Computed values

crystal, symmetry, method, volume of the conventional unit cell [Å³], number of formula units Z
SrPtO3, "Imma, no. 74", HSEsol, 241.3, 4